MgTa2O6 (Pbcn), holes by HSE06 + SOC (remark: The holes are so heavy that they may hop rather than move in bands, which the calculation assumes) -> Seebeck coefficient α for a doping density of 1e+18/cm³ at 600 K 837 uV/K, Seebeck coefficient α for a doping density of 1e+19/cm³ at 600 K 638 uV/K, Seebeck coefficient α for a doping density of 1e+20/cm³ at 600 K 440 uV/K, Seebeck coefficient α for a doping density of 1e+21/cm³ at 600 K 245 uV/K
pyrite-type magnesium ditelluride (Pa-3, no. 205), O_Te center by hybrid DFT (HSE06) -> (-1/0) level relative to the valence band maximum 0.51 eV, (-1/0) level's depth below the conduction band minimum 1.31 eV, (-2/-1) level relative to the valence band maximum 0.80 eV, (-2/-1) level's depth below the conduction band minimum 1.02 eV